When monoclinic gadolinium tungstate (calculated at 300 K) is calculated with DFT (r2SCAN), the lattice thermal conductivity within one 100 nm grain (a) is 1.7 W/(m K), the lattice thermal conductivity within one 100 nm grain (b) is 1.6 W/(m K) and the lattice thermal conductivity within one 100 nm grain (c) is 1.4 W/(m K). When KSmP2S6 (P21, No. 4) (calculated at 600 K) is calculated with DFT (r2SCAN), the lattice thermal conductivity within one 100 nm grain (a) is 0.64 W/(m K), the lattice thermal conductivity within one 100 nm grain (b) is 0.65 W/(m K) and the lattice thermal conductivity within one 100 nm grain (c) is 0.34 W/(m K). When 3R-tungsten diselenide (calculated at 300 K) is calculated with r2SCAN+rVV10, the lattice thermal conductivity within one 100 nm grain (a) is 23 W/(m K), the lattice thermal conductivity within one 100 nm grain (b) is 23 W/(m K) and the lattice thermal conductivity within one 100 nm grain (c) is 0.74 W/(m K). We ran r2SCAN+U on Ca2W3O8 (Cm, No. 8) (calculated at 600 K) and found that its lattice thermal conductivity within one 100 nm grain (a) is 2.3 W/(m K), its lattice thermal conductivity within one 100 nm grain (b) is 4.1 W/(m K) and its lattice thermal conductivity within one 100 nm grain (c) is 4.3 W/(m K).